Calculated properties

Au4ZrMg2Ge (space group #123) was studied in SevenNet-0 (machine-learned potential), where its volume of the unit cell equals 150.2 Å³ and its number of formula units Z equals 1.

In3Al3As4P2 (space group Cm) was studied in DFT-r2SCAN, where its unit cell volume equals 590.8 Å³ and its number of atoms in the cell equals 24.

Within DFT-PBEsol, InRu3Ta2 (space group #123) is found to have a unit cell volume of 94.43 Å³ and a number of formula units Z of 1.

Within DFT-r2SCAN, Ti8CN4 (space group #115) is found to have a cell volume of 152.0 Å³ and a number of atoms in the cell of 13.

RbCs3C4N4 (space group #42) was studied in DFT-PBEsol, where its cell volume (48 atoms) equals 1391 Å³ and its volume per atom equals 28.98 Å³.

Within PET-OMat-S (machine-learned potential), Ti5HfGe4 (space group #83) is found to have a unit cell volume of 166.8 Å³, a number of formula units Z of 1 and a volume per atom of 16.68 Å³.

Within DFT-PBEsol, Sr3NTe (space group #221) is found to have a volume of the conventional unit cell (5 atoms) of 136.0 Å³.

6H-MnCsF3 was studied in r2SCAN+U, where its volume of the conventional unit cell (Z = 6) equals 509.4 Å³.

Within PET-OMat-S (machine-learned potential), GaIn4Ti5 (space group #123) is found to have a unit cell volume of 185.4 Å³ and a number of atoms in the cell of 10.

Within DFT-PBE, α-NiS is found to have a unit cell volume (Z = 2) of 53.65 Å³.

Within PET-MAD-S 1.6 (machine-learned potential), Sn5Ge11 (space group #156) is found to have a volume of the unit cell of 429.9 Å³ and a number of formula units Z of 1.

Hf2BiLiO6 (space group #146) was studied in SevenNet-l3i5 (machine-learned potential), where its volume of the conventional unit cell (hexagonal axes) equals 397.1 Å³ and its number of formula units Z equals 3.

Within DFT-HSE06, ZnCd4S2Te3 (space group Cm) is found to have a cell volume (20 atoms) of 598.5 Å³.

Within optB88-vdW, Al2TeSe (space group #160) is found to have a unit cell volume (hexagonal axes) of 343.2 Å³, a number of formula units Z of 3 and a volume per atom of 28.60 Å³.

Within PBE+U, Ni3Cr3Li4O12 (space group #22) is found to have a unit cell volume of 832.5 Å³ and a number of formula units Z of 4.

CoCu (space group Pm-3m) was studied in DFT-PBE, where its volume of the unit cell (Z = 1) equals 22.95 Å³ and its volume per atom equals 11.48 Å³.

Within SG4, TiMgCdSe4 (space group #82) is found to have a unit-cell volume (14 atoms) of 368.5 Å³ and a volume per atom of 26.32 Å³.

In2RbCsO2 (space group #1) was studied in SOGGA, where its volume of the conventional unit cell equals 152.3 Å³, its number of atoms in the cell equals 6 and its volume per atom equals 25.39 Å³.

Within DFT-r2SCAN, Ca47MnSn16O16 (space group I4/mmm) is found to have a cell volume V of 3555 Å³ and a number of atoms in the cell of 160.

Within PBE+D3, C2NS2Cl3 (space group #2) is found to have a unit cell volume of 326.7 Å³ and a number of formula units Z of 2.

Within r2SCAN+rVV10, Sr2Pb4O4BrCl3 (space group P1) is found to have a cell volume V of 339.7 Å³ and a number of atoms in the cell of 14.

Pt2Nb3Ta5 (space group #38) was studied in MACE-MPA-0 (machine-learned potential), where its volume of the unit cell equals 353.1 Å³ and its number of atoms in the cell equals 20.

Zn3Pr2Ge6 (space group #63) was studied in DFT-r2SCAN, where its cell volume (44 atoms) equals 877.4 Å³.

19H-SiC was studied in Tersoff (force field), where its volume of the unit cell (Z = 19) equals 383.2 Å³.

Within PET-OMAD-S+D3(BJ) (machine-learned potential), bismuthinite (Bi2S3) (space group #62) is found to have a cell volume (20 atoms) of 457.9 Å³ and a volume per atom of 22.89 Å³.

AgBaSi3 (space group #107) was studied in DFT (LDA), where its unit cell volume equals 198.3 Å³ and its number of atoms in the cell equals 10.

Ti2MgHfP2 (space group #107) was studied in vdW-DF-C09, where its volume of the conventional unit cell equals 193.5 Å³ and its number of formula units Z equals 2.

Ni4Pt2FeMn (space group #12) was studied in MACE-MPA-0 (machine-learned potential), where its unit cell volume equals 203.9 Å³, its number of formula units Z equals 2 and its volume per atom equals 12.75 Å³.

As2Te2S (space group #12) was studied in r2SCAN+D3(BJ), where its volume of the unit cell equals 522.7 Å³, its number of formula units Z equals 4 and its volume per atom equals 26.14 Å³.

Within PET-MAD-S 1.6 (machine-learned potential), hexagonal K3Bi (space group P63/mmc) is found to have a unit-cell volume (Z = 2) of 347.7 Å³ and a volume per atom of 43.46 Å³.

Within r2SCAN+U+rVV10, VBrF2 (space group #141) is found to have a cell volume V of 639.4 Å³, a number of formula units Z of 8 and a volume per atom of 19.98 Å³.

SrBO3 (space group #1) was studied in SCAN+rVV10, where its volume of the conventional unit cell equals 134.5 Å³ and its number of atoms in the cell equals 10.